Calculated properties

| Crystal | Symmetry | Functional | Direction-averaged linear CTE at room temperature from PBEsol [×10⁻⁶ K⁻¹] | Grüneisen γ (PBEsol, 300 K) | PBEsol thermal pressure coefficient at room temperature [MPa/K] |
|---|---|---|---|---|---|
| NaAuSn | Pnma | PBEsol, quasi-harmonic to first order | 19.9 | 1.59 | 2.79 |